Computed values

trigonal InAg₂GdO₄ (P3̄m1, no. 164)
functional: DFT-r2SCAN
splitting between the top valence band and the next same-spin band: 0.00 eV

monoclinic NiV₂O₁₀P₂ (P2₁/c, no. 14)
functional: r²SCAN+U
splitting between the top valence band and the next same-spin band: 0.00 eV

monoclinic AgCu(NH₃)₄(SCN)₃ (C2/m, no. 12)
functional: r²SCAN+rVV10
splitting between the top valence band and the next same-spin band: 0.15 eV

Ba4MnRuO8 (Cmmm)
functional: r²SCAN+U
splitting between the top valence band and the next same-spin band: 0.62 eV

triclinic CrZnLa₂O₆ (P1̄, no. 2)
functional: r²SCAN+U
splitting between the top valence band and the next same-spin band: 0.01 eV

tetragonal FrCmTe₄ (P4/nbm, no. 125)
functional: r²SCAN+rVV10
splitting between the top valence band and the next same-spin band: 0.57 eV

Ga2PaBr6 (R-3)
functional: r²SCAN+rVV10
splitting between the top valence band and the next same-spin band: 1.64 eV
ΔE to VB top of opposite spin: 1.67 eV

TmCrTeO6 (P-31c)
functional: r²SCAN+U
splitting between the top valence band and the next same-spin band: 0.00 eV

monoclinic iron(III) borate (P2₁/c, no. 14)
functional: r²SCAN+U
splitting between the top valence band and the next same-spin band: 0.00 eV

Fr4Mn3F10 (I4/mmm)
functional: r²SCAN+U
splitting between the top valence band and the next same-spin band: 0.00 eV

trigonal CrScI₆ (P3̄1m, no. 162)
functional: r²SCAN+U+rVV10
splitting between the top valence band and the next same-spin band: 0.08 eV

YbBiGeO5 (Pbca)
functional: DFT-r2SCAN
splitting between the top valence band and the next same-spin band: 0.00 eV

monoclinic CrK₂P₂S₇ (C2/m, no. 12)
functional: r²SCAN+rVV10
splitting between the top valence band and the next same-spin band: 0.01 eV

CsPdCl3 (Pm-3m)
functional: r²SCAN+rVV10
splitting between the top valence band and the next same-spin band: 0.00 eV

triclinic Cu₂BaF₈ (P1̄, no. 2)
functional: DFT-r2SCAN
splitting between the top valence band and the next same-spin band: 0.02 eV
ΔE to VB top of opposite spin: 0.08 eV

trigonal V₃K₃O₈ (P3̄m1, no. 164)
functional: r²SCAN+U
splitting between the top valence band and the next same-spin band: 0.11 eV

Na2PbReCl8 (P2/m)
functional: r²SCAN+rVV10
splitting between the top valence band and the next same-spin band: 0.07 eV

orthorhombic RuSm₃O₇ (Amm2, no. 38)
functional: DFT-r2SCAN
splitting between the top valence band and the next same-spin band: 0.00 eV

monoclinic Mn₂NbP₁₂ (C2/c, no. 15)
functional: DFT-r2SCAN
splitting between the top valence band and the next same-spin band: 0.00 eV

Cu2Br3Cl (C2/m)
functional: r²SCAN+rVV10
splitting between the top valence band and the next same-spin band: 0.05 eV

monoclinic IrPtLi₄O₆ (C2, no. 5)
functional: DFT-r2SCAN
splitting between the top valence band and the next same-spin band: 0.08 eV

monoclinic UPb₃Na₂S₆ (C2/m, no. 12)
functional: r²SCAN+rVV10
splitting between the top valence band and the next same-spin band: 0.00 eV

monoclinic Al₂FeI₈ (C2/m, no. 12)
functional: r²SCAN+U+rVV10
splitting between the top valence band and the next same-spin band: 0.00 eV

orthorhombic cobaltous carbonate (Cmcm, no. 63)
functional: r²SCAN+U
splitting between the top valence band and the next same-spin band: 0.13 eV

tetragonal PaMnRa₂O₆ (I4/mmm, no. 139)
functional: r²SCAN+U
splitting between the top valence band and the next same-spin band: 0.89 eV

MgMn(CO3)2 (R-3)
functional: r²SCAN+U
splitting between the top valence band and the next same-spin band: 0.01 eV

orthorhombic NbCoBa₄O₈ (Cmmm, no. 65)
functional: r²SCAN+U
splitting between the top valence band and the next same-spin band: 0.31 eV

orthorhombic Cr₂BiSbO₈ (Cmmm, no. 65)
functional: r²SCAN+U
splitting between the top valence band and the next same-spin band: 0.09 eV